Calculated properties

MnTiNbAu [Cmm2] was studied in DFT-PBEsol, where its cell volume V (Z = 2) equals 124.9 Å³.

Ba₂GaSbO₆ [Fm3̄m] was studied in DFT-r2SCAN, where its unit-cell volume equals 523.5 Å³ and its number of formula units Z equals 4.

Within DFT-PBE, zinc-blende ZnO is found to have a volume of the conventional unit cell of 98.53 Å³, a number of formula units Z of 4 and a volume per atom of 12.32 Å³.

Within MACE-MPA-0 (machine-learned potential), Rb₃ClBr₂ [Immm] is found to have a unit cell volume (12 atoms) of 490.1 Å³ and a volume per atom of 40.84 Å³.

MnCoP [Pnma] was studied in PET-OMat-S (machine-learned potential), where its unit cell volume (Z = 4) equals 135.6 Å³.

GaAl₄As₅ [I4̄m2] was studied in PBEsol+D3(BJ), where its volume of the unit cell equals 453.8 Å³, its number of atoms in the cell equals 20 and its volume per atom equals 22.69 Å³.

Within r²SCAN+rVV10, Pt₂CoNiCu₂Al₄ [Cm] is found to have a unit cell volume (20 atoms) of 283.8 Å³.

Na2LiNiH6 [Fm-3m] was studied in DFT-PBE, where its volume of the unit cell (40 atoms) equals 362.0 Å³ and its volume per atom equals 9.050 Å³.

LaCo₂GeSb [P4/nmm] was studied in DFT-r2SCAN, where its volume of the unit cell (10 atoms) equals 184.6 Å³ and its volume per atom equals 18.46 Å³.

PdPtAs₄ [P2₁/c] was studied in DFT-PBEsol, where its volume of the unit cell (12 atoms) equals 214.6 Å³.

Li₄OI₂ [I4/mmm] was studied in DFT-PBEsol, where its unit cell volume equals 250.1 Å³, its number of formula units Z equals 2 and its volume per atom equals 17.86 Å³.

PbSi₃C₂Ge₂ [P3m1] was studied in PET-OMAD-S (machine-learned potential), where its conventional cell volume (Z = 1) equals 129.8 Å³ and its volume per atom equals 16.23 Å³.